DFT results

Sb4Sn5Te (Immm) by r2SCAN+rVV10 => modulus of rigidity (G) 28.4 GPa, elastic modulus (E) 73.3 GPa, Poisson ratio 0.29, D_calc 6.94 g/cm³, bulk modulus (K) 58.2 GPa, A_U 1.5
HgK2Te2 (I-42d) by r2SCAN+rVV10 => modulus of rigidity (G) 12 GPa, elastic modulus (E) 30 GPa
ThSi2-type YSi2 (I41/amd) by DFT (r2SCAN) => modulus of rigidity (G) 19.9 GPa, elastic modulus (E) 55.8 GPa, Poisson ratio 0.40, D_calc 4.19 g/cm³, bulk modulus (K) 92.4 GPa, A_U 2.1; vs experimental value: density 4.39 g/cm³ (tetragonal, theoretical density)
KGaSi (P-6m2) by DFT (r2SCAN) => modulus of rigidity (G) 27.5 GPa, elastic modulus (E) 66.1 GPa, Poisson ratio 0.20, D_calc 2.80 g/cm³, bulk modulus (K) 32.4 GPa, A_U 2.3
Hf24MnSi15 (Imm2) by DFT (r2SCAN) => modulus of rigidity (G) 103 GPa, elastic modulus (E) 250 GPa
CoNb3O24P6 (P1) by r2SCAN+U => modulus of rigidity (G) 33.0 GPa, elastic modulus (E) 84.9 GPa, Poisson ratio 0.29, D_calc 3.16 g/cm³, bulk modulus (K) 63.1 GPa, A_U 1.4
Eu5Si3H (I422) by DFT (r2SCAN) => modulus of rigidity (G) 29.7 GPa, elastic modulus (E) 72.5 GPa, Poisson ratio 0.22, D_calc 6.20 g/cm³, bulk modulus (K) 42.8 GPa, A_U 0.31
Y2GaGe (P21/m) by DFT (r2SCAN) => modulus of rigidity (G) 58.7 GPa, elastic modulus (E) 141 GPa, Poisson ratio 0.20, D_calc 5.72 g/cm³, bulk modulus (K) 79.6 GPa, A_U 0.28
Co3Mn3Sn2O16 (Cm) by r2SCAN+U => modulus of rigidity (G) 73.1 GPa, elastic modulus (E) 188 GPa, Poisson ratio 0.29, D_calc 5.38 g/cm³, bulk modulus (K) 146 GPa, A_U 0.25
Al4AuLa2Pd3 (P-4m2) by DFT (r2SCAN) => modulus of rigidity (G) 20.6 GPa, elastic modulus (E) 57.8 GPa, Poisson ratio 0.41, D_calc 7.47 g/cm³, bulk modulus (K) 103 GPa, A_U 4.2
Mg5ZnO6 (C2/m) by DFT (r2SCAN) => modulus of rigidity (G) 122 GPa, elastic modulus (E) 295 GPa, Poisson ratio 0.21, D_calc 4.18 g/cm³, bulk modulus (K) 171 GPa, A_U 0.23
O2RbTl (R-3m) by DFT (r2SCAN) => modulus of rigidity (G) 29 GPa, elastic modulus (E) 77 GPa
AsBiSe (Pnma) by r2SCAN+rVV10 => modulus of rigidity (G) 25.2 GPa, elastic modulus (E) 61.0 GPa, Poisson ratio 0.21, D_calc 7.60 g/cm³, bulk modulus (K) 32.4 GPa, A_U 0.83
Ti8N5 (P-4m2) by DFT (r2SCAN) => modulus of rigidity (G) 105 GPa, elastic modulus (E) 271 GPa
C2La4N5 (C2/m) by DFT (r2SCAN) => modulus of rigidity (G) 71.6 GPa, elastic modulus (E) 184 GPa, Poisson ratio 0.29, D_calc 6.75 g/cm³, bulk modulus (K) 143 GPa, A_U 0.23
MgNaO6WY (P2_1) by DFT (r2SCAN) => modulus of rigidity (G) 78 GPa, elastic modulus (E) 197 GPa